Computed values

AlGaN (Al fraction 0.5625)/AlGaN (Al fraction 0.125) on GaN(0001); HSE06+SOC; conduction-band edge of the second layer above that of the first layer: -0.518 eV; computed band gap of the first layer: 4.22 eV; computed band gap of the second layer: 3.47 eV
UB₂C (Pmma, no. 51); r2SCAN; small-sphere absorption in water over the 400–700 nm range: 15 μm²/μm³; small-sphere absorption in water over the 700–1350 nm range: 5.7 μm²/μm³